| crystal | space group | method | result |
|---|---|---|---|
| monoclinic FeZnSb6 | C2/m | r2SCAN+rVV10 | energy above the convex hull 108 meV/atom; atomisation energy per atom 2.84 eV/atom; density of states at the Fermi level 0.48 per eV per atom; band value of the electronic specific heat coefficient 9.12 mJ/(mol K²); density ρ 6.92 g/cc; formation energy per atom including spin-orbit coupling 0.087 eV/atom |
| trigonal ZnAlB | P-3m1 | DFT-r2SCAN | energy above the convex hull 50 meV/atom; atomisation energy per atom 3.73 eV/atom; density of states at the Fermi level 0.19 per eV per atom; band value of the electronic specific heat coefficient 1.38 mJ/(mol K²); density ρ 4.75 g/cc |
| monoclinic La8PdSn2 | C2/m | DFT-r2SCAN | energy above the convex hull 44 meV/atom; atomisation energy per atom 4.35 eV/atom; density of states at the Fermi level 0.92 per eV per atom; band value of the electronic specific heat coefficient 23.9 mJ/(mol K²); density ρ 6.72 g/cc; formation energy per atom including spin-orbit coupling -0.523 eV/atom |
| BiNiSe | Pmn21 | DFT-r2SCAN | energy above the convex hull 12 meV/atom; atomisation energy per atom 3.40 eV/atom; density of states at the Fermi level 0.48 per eV per atom; band value of the electronic specific heat coefficient 3.39 mJ/(mol K²); density ρ 9.22 g/cc; formation energy per atom including spin-orbit coupling -0.219 eV/atom |
| monoclinic Nb2Mn3Ga | C2 | DFT-r2SCAN | energy above the convex hull 15 meV/atom; atomisation energy per atom 4.41 eV/atom; density of states at the Fermi level 0.76 per eV per atom; band value of the electronic specific heat coefficient 10.80 mJ/(mol K²); density ρ 7.80 g/cc |
| cubic Zr6Zn23As | Fm-3m | DFT-r2SCAN | energy above the convex hull 0.0 meV/atom; atomisation energy per atom 2.73 eV/atom; density of states at the Fermi level 0.40 per eV per atom; band value of the electronic specific heat coefficient 27.9 mJ/(mol K²); density ρ 7.62 g/cc |
| cubic TiTaFeIr | F-43m | DFT-r2SCAN | energy above the convex hull 75 meV/atom; atomisation energy per atom 6.60 eV/atom; density of states at the Fermi level 0.59 per eV per atom; band value of the electronic specific heat coefficient 5.52 mJ/(mol K²); density ρ 13.3 g/cc; formation energy per atom including spin-orbit coupling -0.501 eV/atom |
| hexagonal Zr2PtAuAl2 | P-6m2 | DFT-r2SCAN | energy above the convex hull 110 meV/atom; atomisation energy per atom 5.45 eV/atom; density of states at the Fermi level 0.46 per eV per atom; band value of the electronic specific heat coefficient 6.48 mJ/(mol K²); density ρ 9.67 g/cc; formation energy per atom including spin-orbit coupling -0.861 eV/atom |